| Formula | Space group | Method | Remark | Result |
|---|---|---|---|---|
| MoS2SnTe2 | P-6m2, hexagonal | LDA | - | volume of the conventional unit cell (Z = 1) 132.2 Å³; volume per atom 22.03 Å³ |
| Zr4AgCu | C2/m | r2SCAN | - | volume of the conventional unit cell (12 atoms) 244.1 Å³; volume per atom 20.34 Å³ |
| Ti4InMgC2 | P-6m2 | PET-MAD-S 1.6 (machine-learned potential) | - | volume of the conventional unit cell 120.9 Å³; number of atoms in the cell 8 |
| ordered CsZn0.5Cd0.5As | P-4m2, tetragonal | HSE06 | - | volume of the conventional unit cell (6 atoms) 185.6 Å³ |
| CrLaO4 | P6222, hexagonal | r2SCAN+U | - | volume of the conventional unit cell (Z = 3) 315.0 Å³ |
| Li3O4Sb | P2/c, monoclinic | PBEsol | - | volume of the conventional unit cell 151.5 Å³; number of formula units Z 2; volume per atom 9.471 Å³ |
| Ba3In7Mg2 | R-3m, rhombohedral | r2SCAN | - | volume of the conventional unit cell (hexagonal axes, Z = 3) 1063 Å³ |
| Cl6CrRbV | P-31c, trigonal | PBEsol | - | volume of the conventional unit cell 488.4 Å³; number of formula units Z 2; volume per atom 27.13 Å³ |
| Na2NbO4Tl | I-42m, tetragonal | MS-PBEl | - | volume of the conventional unit cell (Z = 2) 279.5 Å³ |
| SnZn2Zr | P4/mmm, tetragonal | r2SCAN | - | volume of the conventional unit cell 72.52 Å³; number of formula units Z 1 |
| ordered La2Fe2Al0.5Ga0.5 | C2, monoclinic | HSE06 | doubtful | volume of the conventional unit cell (20 atoms) 473.5 Å³; volume per atom 23.68 Å³ |
| Bi2Te2S | C2/m | r2SCAN+D3(BJ) | - | volume of the conventional unit cell 318.1 Å³; number of atoms in the cell 10 |
| half-Heusler IrSbZr | - | PBEsol | - | volume of the conventional unit cell (Z = 4) 248.8 Å³ |
| ordered Ta0.5Nb0.5ZrTi2As2 | Amm2, orthorhombic | r2SCAN | - | volume of the conventional unit cell 405.7 Å³; number of atoms in the cell 24 |
| Zr6CuSi2 | P-62m | HSE06 | - | volume of the conventional unit cell (Z = 1) 176.0 Å³ |
| H5LiRb4 | R-3m, rhombohedral | PET-MAD-S 1.6+D3(BJ) (machine-learned potential) | - | volume of the conventional unit cell (hexagonal axes) 655.3 Å³; number of formula units Z 3 |
| GdOs2Si2 | I4/mmm | r2SCAN | - | volume of the conventional unit cell 168.7 Å³; number of atoms in the cell 10 |
| CaTe6Y2Zr | C2/m, monoclinic | r2SCAN+rVV10 | - | volume of the conventional unit cell 1336 Å³; number of formula units Z 4; volume per atom 33.39 Å³ |
| Ni7Pt | Fm-3m, cubic | HSE06 | doubtful | volume of the conventional unit cell (Z = 4) 382.2 Å³; volume per atom 11.94 Å³ |
| Ni9Zn7B4 | Pm | r2SCAN | - | volume of the conventional unit cell (Z = 1) 210.2 Å³ |
| Ti4NbN5 | I4/mmm | PBEsol | - | volume of the conventional unit cell 191.5 Å³; number of atoms in the cell 20 |
| ZrSi3O8 | Fmm2 | rigid-ion Morse (force field) | - | volume of the conventional unit cell 1017 Å³; number of atoms in the cell 48 |
| CuHfPtSi2 | I-4m2, tetragonal | MACE-MPA-0 (machine-learned potential) | - | volume of the conventional unit cell 149.5 Å³; number of formula units Z 2 |
| Fe2CoPd3 | P2/m | EAM (force field) | - | volume of the conventional unit cell (Z = 1) 79.64 Å³ |
| LiOs2CuO6 | R32 | AM05 | - | volume of the conventional unit cell (hexagonal axes, 30 atoms) 299.8 Å³ |
| GeSi3 | P-4m2, tetragonal | PET-MAD-S 1.6 (machine-learned potential) | - | volume of the conventional unit cell 83.04 Å³; number of formula units Z 1 |
| ordered In0.5Ga0.25Al0.25Sb0.25P0.75 | P1, triclinic | r2SCAN | - | volume of the conventional unit cell 199.2 Å³; number of atoms in the cell 8 |
| FeRuF6 | R-3 | r2SCAN+rVV10 | - | volume of the conventional unit cell (hexagonal axes) 286.8 Å³; number of formula units Z 3 |
| ordered HgSe0.5Te0.5 | I-42d, tetragonal | LDA | - | volume of the conventional unit cell 494.6 Å³; number of atoms in the cell 16 |
| Ba2Nb2O7 | C2/m, monoclinic | r2SCAN+rVV10 | - | volume of the conventional unit cell 440.2 Å³; number of atoms in the cell 22; volume per atom 20.01 Å³ |
| BeNNa | P63/mmc, hexagonal | LDA | - | volume of the conventional unit cell (Z = 2) 57.58 Å³; volume per atom 9.597 Å³ |
| MgO2V | R-3m, rhombohedral | HSE06 | - | volume of the conventional unit cell (hexagonal axes) 114.8 Å³; number of formula units Z 3 |